| formula | space group | functional | result |
|---|---|---|---|
| NaTl2Rh3F12 | R-3m, no. 166 | r²SCAN+SOC | magnitude of the valence-band spin splitting 0.00 meV; valence-band spin-splitting coefficient α 0.00 eV Å; spin-orbit-induced spin splitting in the conduction band 0.00 meV; spin-splitting coefficient α for conduction electrons 0.00 eV Å |
| UTa2O8 | C2/m, no. 12 | r²SCAN+SOC | magnitude of the valence-band spin splitting 0.00 meV; valence-band spin-splitting coefficient α 0.00 eV Å; spin-orbit-induced spin splitting in the conduction band 0.00 meV; spin-splitting coefficient α for conduction electrons 0.00 eV Å |
| Ba2MoO5 | P1 | r²SCAN+SOC | magnitude of the valence-band spin splitting 1 meV; spin-orbit-induced spin splitting in the conduction band 0.00 meV |
| BaBiAsO6 | P312 | r²SCAN+SOC | magnitude of the valence-band spin splitting 4 meV; spin-orbit-induced spin splitting in the conduction band 0.00 meV |
| C16H8F4I2N2O2 | P-1, no. 2 | r²SCAN+SOC | magnitude of the valence-band spin splitting 0.00 meV; valence-band spin-splitting coefficient α 0.00 eV Å; spin-orbit-induced spin splitting in the conduction band 0.00 meV; spin-splitting coefficient α for conduction electrons 0.00 eV Å |
| LiBa2B5O10 | P2_1/m, no. 11 | r²SCAN+SOC | magnitude of the valence-band spin splitting 0.00 meV; valence-band spin-splitting coefficient α 0.00 eV Å; spin-orbit-induced spin splitting in the conduction band 0.00 meV; spin-splitting coefficient α for conduction electrons 0.00 eV Å |
| In(SeO3)Cl | Pbca, no. 61 | r²SCAN+SOC | magnitude of the valence-band spin splitting 0.00 meV; valence-band spin-splitting coefficient α 0.00 eV Å; spin-orbit-induced spin splitting in the conduction band 0.00 meV; spin-splitting coefficient α for conduction electrons 0.00 eV Å |
| Sr7CaPd2O12 | R32 | r²SCAN+SOC | magnitude of the valence-band spin splitting 0.00 meV; spin-orbit-induced spin splitting in the conduction band 0.00 meV |
| TlTaBr6 | C2/c, no. 15 | r²SCAN+SOC | magnitude of the valence-band spin splitting 0.00 meV; valence-band spin-splitting coefficient α 0.00 eV Å; spin-orbit-induced spin splitting in the conduction band 0.00 meV; spin-splitting coefficient α for conduction electrons 0.00 eV Å |
| BaY2PtO5 | P4/mbm, no. 127 | r²SCAN+SOC | magnitude of the valence-band spin splitting 0.00 meV; valence-band spin-splitting coefficient α 0.00 eV Å; spin-orbit-induced spin splitting in the conduction band 0.00 meV; spin-splitting coefficient α for conduction electrons 0.00 eV Å |
| BaPbBr4 | P4/mmm, no. 123 | r²SCAN+SOC | magnitude of the valence-band spin splitting 0.00 meV; valence-band spin-splitting coefficient α 0.00 eV Å; spin-orbit-induced spin splitting in the conduction band 0.00 meV; spin-splitting coefficient α for conduction electrons 0.00 eV Å |
| Ba2ScCl7 | P21 | r²SCAN+SOC | magnitude of the valence-band spin splitting 0.00 meV; spin-orbit-induced spin splitting in the conduction band 0.00 meV |